Simulation summary

Cu2NiO5Si (space group C2/m, monoclinic)
functional: r2SCAN+U
asymptotic Curie temperature: -26 K

Ba3Ta2O8 (space group R-3m)
functional: DFT (PBEsol)
bulk modulus: 75 GPa

Rh4IrCu (space group C2/m)
functional: DFT (r2SCAN)
total spin magnetic moment with spin-orbit coupling: 0.28 μB per formula unit

lithium tantalum niobium oxide Li8TaNb7O24 (space group R3, rhombohedral)
functional: DFT (r2SCAN)
remark: signs depend on the cell's orientation
d11 coefficient: 0.2 pC/N
d14 coefficient: 0.1 pC/N
d15 coefficient: -63.6 pC/N
d22 coefficient: 20.3 pC/N
d31 coefficient: 0.5 pC/N
d33 coefficient: -7.3 pC/N

yttrium copper oxide YCuO3 (space group Pnma, orthorhombic), (110) surface, top layer a half-occupied layer of O, then a half-occupied layer of O and Y, from the bulk band edges
functional: hybrid DFT (HSE06)
surface electron affinity (EA): 6.14 eV

P-4m2 AlInP2(001) [zincblende (100)] on I-42d ZnSnP2(100), fit 3
functional: hybrid DFT (HSE06)
remark: not checked against measurements
valence band offset Ev(AlInP2) − Ev(ZnSnP2): -0.30 eV
conduction band offset Ec(AlInP2) − Ec(ZnSnP2): 0.16 eV

magnesium palladium platinum oxide MgPdPt2O6 (space group Cmmm, orthorhombic), V_Mg
functional: r2SCAN with HSE06 band edges
remark: further charges may be stable
unpaired-spin count for q = 0: 2
unpaired-spin count for q = -1: 1
unpaired-spin count for q = -2: 0.00

Cu2Ga2S3Se (space group C2, monoclinic)
functional: DFT (r2SCAN)
net magnetic moment μ: 0.00 μ_B/atom